Compound  Space group  System  Method  Result
Pd8BiSe2  P-1  -  r2SCAN  electrons per atom (filled shells, Pd 4d) 9.3; band centre from the Fermi level (filled shells, Pd 4d) -2.72 eV; electrons per atom (filled shells, Bi 6s) 1.8; band centre from the Fermi level (filled shells, Bi 6s) -11.26 eV; electrons per atom (filled shells, Bi 6p) 3.0; band centre from the Fermi level (filled shells, Bi 6p) -4.00 eV
Nb3Mo13  Amm2  Mn_Mo (site 6 of 7), 1/26 substitution  r2SCAN+rVV10  substitution energy 0.93 eV
Sc3Sn  P63/mmc  -  r2SCAN  interband ε2 (0.5 eV) 42; interband ε2 (0.75 eV) 32; interband ε2 (1 eV) 21; interband ε2 (1.25 eV) 16; interband ε2 (1.5 eV) 17; interband ε2 (2 eV) 20
Ca2CuZn2P3  P63/mmc  Eu on Ca's site, in the growth that favours it most  r2SCAN with HSE06 band edges  formation energy with Fermi level in mid gap 0.02 eV